compound & space group & theory & remark & mean electron effective mass [m_e] \\
\hline
AgGe2O2(AsO4) & C2/c & DFT (r2SCAN) & - & 1.40 \\
CaMnF6 & R-3m & DFT (r2SCAN) & doubtful & 2.84 \\
double perovskite Sr2CuIrO6 & - & DFT (r2SCAN) & - & 2.00 \\
CsInTe2 & I-4m2 & SG4 & - & 0.14 \\
PTlF6 & R-3 & DFT (r2SCAN) & doubtful & 0.77 \\
LiYAuAl & F-43m & DFT (r2SCAN) & - & 0.53 \\
spinel Cu2GeO4 & I4_1/amd & DFT (r2SCAN) & - & 9.60 \\
Y2SiMoO8 & I-4 & DFT (PBEsol) & - & 2.46 \\
MnPtSnO6 & P4_2nm & r2SCAN+U & - & 1.30 \\
KCaSbBr2Cl4 & C2 & DFT (PBEsol) & - & 1.06 \\
CsK4CuSb2 & R-3m & r2SCAN+rVV10 & - & 0.24 \\
B4P2AsSb & Amm2 & M11-L & - & 0.34 \\